First-principles data

* YInN2 in P-4m2: PBEsol conventional cell volume (Z = 1) 66.38 Å³, volume per atom 16.60 Å³
* TaTi2Nb3Pt2 in C2: PBEsol volume of the conventional unit cell 262.2 Å³, number of formula units Z 2
* anti-CdI2-type dititanium oxide: GFN1-xTB (tight binding) cell volume (Z = 1) 37.67 Å³, volume per atom 12.56 Å³
* CdZrNi2In in Cmmm: PBEsol cell volume V (20 atoms) 332.2 Å³, volume per atom 16.61 Å³
* Cs2SrMnI6 in Fm-3m: MACE-MPA-0 (machine-learned potential) conventional cell volume 1859 Å³, number of formula units Z 4
* Al3P2Sb in P3m1: SevenNet-0 (machine-learned potential) unit cell volume 139.7 Å³, number of formula units Z 1
* Sr2ZnAsSb in P21/m: HSE06 cell volume 315.3 Å³, number of atoms in the cell 10
* Pt2AgIn in P4/mmm: PBEsol volume of the unit cell 65.34 Å³, number of atoms in the cell 4
* Cu2MgTe2 in P-3m1: r2SCAN unit cell volume (5 atoms) 109.1 Å³
* Y4CuZn in P4/mmm: PBEsol unit cell volume 147.3 Å³, number of formula units Z 1, volume per atom 24.55 Å³
* Cs2LiInI4 in P2/m: r2SCAN volume of the conventional unit cell (8 atoms) 369.9 Å³
* defect chalcopyrite cadmium indium selenide in I-4: PBE+D3(BJ) unit cell volume 400.7 Å³, number of atoms in the cell 14
* L12 ScRh3: vdW-DF3-opt2 unit cell volume 59.08 Å³, number of atoms in the cell 4, volume per atom 14.77 Å³
* silicon carbide in P3m1: PET-OMAD-S (machine-learned potential) cell volume (Z = 5) 103.5 Å³
* AlZr3Ti5WO20 in P1: r2SCAN cell volume 632.4 Å³, number of atoms in the cell 60
* PbInSe2 in Cm: r2SCAN+rVV10 unit cell volume 469.3 Å³, number of formula units Z 4, volume per atom 29.33 Å³
* AuAlO2 in Pna21: OFR2 conventional cell volume (Z = 4) 242.2 Å³
* AgZrBr6 in C2/m: r2SCAN+rVV10 cell volume (Z = 2) 476.2 Å³, volume per atom 29.76 Å³
* ScZrIn in I4mm: HSE06 unit cell volume 137.6 Å³, number of atoms in the cell 6
* FrCsTeCl6 in F-43m: PBEsol volume of the conventional unit cell (36 atoms) 1152 Å³, volume per atom 31.99 Å³
* ruthenium dioxide in I41/amd: PBEsol cell volume (Z = 4) 142.0 Å³
* KSn2Cl5 in I4/mcm: PET-OMAD-S (machine-learned potential) unit cell volume 847.9 Å³, number of atoms in the cell 32, volume per atom 26.50 Å³
* Ru3O8 in Cmmm: PBE unit cell volume (22 atoms) 245.2 Å³
* ordered Ga0.5Al0.5Ge0.5Si0.5Se in R-3m: r2SCAN+rVV10 unit-cell volume (hexagonal axes) 852.8 Å³, number of atoms in the cell 36, volume per atom 23.69 Å³